Calculations on BaCuSb (P6₃/mmc) with PBEsol, harmonic yield a top of the phonon spectrum by PBEsol of 179 cm⁻¹, a most imaginary phonon (negative, or 0 if there is none) by PBEsol of 0 cm⁻¹, a lowest optical phonon at Γ (negative if imaginary) by PBEsol of 63 cm⁻¹, a harmonic heat capacity at 298 K by PBEsol of 73.2 J/(mol K), a mean frequency of Sb's vibrations by PBEsol of 108 cm⁻¹ and a root-mean-square displacement of Sb along one axis at 298 K by PBEsol of 0.097 Å. Calculations on NaBeN (Pnma) (temperature: 300) with PET-MAD, anharmonic (SCPH), at 300 K, on a structure that the potential relaxed and DFT didn't yield a volume at 300 K by SCPH in a learned potential of 12.00 Å³ per atom and a vibrational entropy at 300 K by SCPH in a learned potential of 49.2 J/(mol K).